DFT results

With r2SCAN+rVV10, we obtain for tantalum titanium oxide glass (Ta0.57Ti0.43O2.285) (remark: a learned potential made the glass) a vibrational entropy at 300 K of 2.31 k_B per atom and a zero-point energy of 72.9 meV/atom.
With r²SCAN, we obtain for Fe-B-W glass (21 at.% B and 12 at.% W, balance Fe) (remark: a learned potential made the glass) a vibrational entropy at 300 K of 3.14 k_B per atom and a zero-point energy of 48.1 meV/atom.
Calculations on amorphous Hf72Si19Zr9 oxynitride with 50% N with r2SCAN+rVV10 (remark: a learned potential made the glass) yield a vibrational entropy at 300 K of 2.29 k_B per atom and a zero-point energy of 75.3 meV/atom.
Calculations on Si0.182C0.659N0.159:H glass (12 at.% H, ρ = 2.920 g/cm³) with r2SCAN+rVV10 (remark: a learned potential made the glass; the glass is under strong stress; the alloy has partly unmixed) yield a vibrational entropy at 300 K of 0.746 k_B per atom and a zero-point energy of 166 meV/atom.
With r2SCAN+rVV10, we obtain for amorphous Zr23.9Al11.3O64.8 (remark: a learned potential made the glass) a vibrational entropy at 300 K of 2.06 k_B per atom and a zero-point energy of 74.6 meV/atom.
With r2SCAN+rVV10, we obtain for aluminum strontium titanium oxide glass (Al0.61Sr0.25Ti0.14O1.445) (remark: a learned potential made the glass) a vibrational entropy at 300 K of 2.06 k_B per atom and a zero-point energy of 79.8 meV/atom.
With r2SCAN+rVV10, we obtain for Ge-Se-As glass (45 at.% Se and 8 at.% As, balance Ge) (remark: a learned potential made the glass) a vibrational entropy at 300 K of 4.70 k_B per atom and a zero-point energy of 27.4 meV/atom.
With r2SCAN+rVV10, we obtain for Se-Ge-As glass (17 at.% Ge and 8 at.% As, balance Se) (remark: a learned potential made the glass) a vibrational entropy at 300 K of 5.00 k_B per atom and a zero-point energy of 27.2 meV/atom.
With r2SCAN+rVV10, we obtain for silicon calcium aluminum oxide glass (Si0.6Ca0.3Al0.1O1.65) (remark: a learned potential made the glass) a vibrational entropy at 300 K of 1.91 k_B per atom and a zero-point energy of 92.2 meV/atom.
With r²SCAN, we obtain for Co-B-Ga glass (15 at.% B and 12 at.% Ga, balance Co) (remark: a learned potential made the glass) a vibrational entropy at 300 K of 3.28 k_B per atom and a zero-point energy of 44.4 meV/atom.
With r2SCAN+rVV10, we obtain for HfMgZrSiON glass (22.7 at.% Hf, 6.2 at.% Mg, 5.5 at.% Zr, 2.2 at.% Si, 56.5 at.% O and 7 at.% N) (remark: a learned potential made the glass) a vibrational entropy at 300 K of 2.35 k_B per atom and a zero-point energy of 70.2 meV/atom.
Calculations on silicon magnesium aluminum oxide glass (Si0.53Mg0.3Al0.17O1.615) with r2SCAN+rVV10 (remark: a learned potential made the glass) yield a vibrational entropy at 300 K of 1.77 k_B per atom and a zero-point energy of 94.6 meV/atom.
Calculations on amorphous Si94Al6 oxynitride with 13% N with r2SCAN+rVV10 (remark: a learned potential made the glass) yield a vibrational entropy at 300 K of 1.59 k_B per atom and a zero-point energy of 105 meV/atom.
With r²SCAN, we obtain for Fe-B-Ga glass (21 at.% B and 17 at.% Ga, balance Fe) (remark: a learned potential made the glass) a vibrational entropy at 300 K of 3.07 k_B per atom and a zero-point energy of 48.7 meV/atom.
Calculations on Co-Fe-Ta-Zr glass (38 at.% Fe, 11 at.% Ta and 7 at.% Zr, balance Co) with r²SCAN (remark: a learned potential made the glass; some cells are partly ordered) yield a vibrational entropy at 300 K of 3.82 k_B per atom and a zero-point energy of 33.8 meV/atom.
With r2SCAN+rVV10, we obtain for Ge3Te4Se3 glass (remark: a learned potential made the glass) a vibrational entropy at 300 K of 5.32 k_B per atom and a zero-point energy of 23.7 meV/atom.